formula; space group; system; method; ω_log (r2SCAN, with any SOC correction) [meV]; r2SCAN London penetration depth λL in the clean limit, including any SOC correction [nm]; intrinsic coherence length ξ0 (r²SCAN, SOC-corrected where applicable) [nm]; relative width of the superconducting gap distribution on the Fermi surface in r2SCAN, with any spin-orbit coupling correction [%]; λep⟨(ħω)²⟩ in r²SCAN, including any correction for spin–orbit coupling [meV²]
Li5CuAl2; R3m; spin-orbit: if heavy; r2SCAN; 19.5; 38; 412; 35; 366
Mg6B2N; P-6m2; spin-orbit: if heavy; r2SCAN; 40.8; 62; 89; 373; 1462